Calculations on Fr4PoSe (space group P4/mmm) with r2SCAN with spin–orbit coupling yield an energy separation of the spin-split valence bands of 0.00 meV, a valence-band spin-splitting coefficient α of 0.00 eV Å, a conduction band spin-splitting energy of 0.00 meV and a conduction band spin splitting parameter αc of 0.00 eV Å. Calculations on NaCa2ReO6 (space group P21/c) with r2SCAN with spin–orbit coupling yield an energy separation of the spin-split valence bands of 0.00 meV, a valence-band spin-splitting coefficient α of 0.00 eV Å, a conduction band spin-splitting energy of 0.00 meV and a conduction band spin splitting parameter αc of 0.00 eV Å. Calculations on Ca4PCl5 (space group C2/m) with r2SCAN with spin–orbit coupling yield an energy separation of the spin-split valence bands of 0.00 meV, a valence-band spin-splitting coefficient α of 0.00 eV Å, a conduction band spin-splitting energy of 0.00 meV and a conduction band spin splitting parameter αc of 0.00 eV Å. With r2SCAN with spin–orbit coupling, we obtain for AlCl3 (space group C2/m) an energy separation of the spin-split valence bands of 0.00 meV, a valence-band spin-splitting coefficient α of 0.00 eV Å, a conduction band spin-splitting energy of 0.00 meV and a conduction band spin splitting parameter αc of 0.00 eV Å. Calculations on Li4TlSbO6 (space group C2) with r2SCAN with spin–orbit coupling yield an energy separation of the spin-split valence bands of 27 meV and a conduction band spin-splitting energy of 0.00 meV. With r2SCAN with spin–orbit coupling, we obtain for RaHCl (space group P4/nmm) an energy separation of the spin-split valence bands of 0.00 meV, a valence-band spin-splitting coefficient α of 0.00 eV Å, a conduction band spin-splitting energy of 0.00 meV and a conduction band spin splitting parameter αc of 0.00 eV Å. With r2SCAN with spin–orbit coupling, we obtain for Rb2TeO4 (space group C2/m) an energy separation of the spin-split valence bands of 0.00 meV, a valence-band spin-splitting coefficient α of 0.00 eV Å, a conduction band spin-splitting energy of 0.00 meV and a conduction band spin splitting parameter αc of 0.00 eV Å. Calculations on Ta4Co5As5 (space group I-4) with r2SCAN with spin–orbit coupling yield an energy separation of the spin-split valence bands of 0.00 meV, a conduction band spin-splitting energy of 29 meV and a conduction band spin splitting parameter αc of 0.19 eV Å. With r2SCAN with spin–orbit coupling, we obtain for Cs2Au2TiTe4 (space group C222) an energy separation of the spin-split valence bands of 21 meV, a valence-band spin-splitting coefficient α of 0.12 eV Å, a conduction band spin-splitting energy of 13 meV and a conduction band spin splitting parameter αc of 0.32 eV Å. Calculations on InIrF6 (space group C2/m) with r2SCAN with spin–orbit coupling yield an energy separation of the spin-split valence bands of 0.00 meV, a valence-band spin-splitting coefficient α of 0.00 eV Å, a conduction band spin-splitting energy of 0.00 meV and a conduction band spin splitting parameter αc of 0.00 eV Å. Calculations on KB3H8 (space group P21/m) with r2SCAN with spin–orbit coupling yield an energy separation of the spin-split valence bands of 0.00 meV, a valence-band spin-splitting coefficient α of 0.00 eV Å, a conduction band spin-splitting energy of 0.00 meV and a conduction band spin splitting parameter αc of 0.00 eV Å. With r2SCAN with spin–orbit coupling, we obtain for Fr3AlF6 (space group Fm-3m) an energy separation of the spin-split valence bands of 0.00 meV, a valence-band spin-splitting coefficient α of 0.00 eV Å, a conduction band spin-splitting energy of 0.00 meV and a conduction band spin splitting parameter αc of 0.00 eV Å.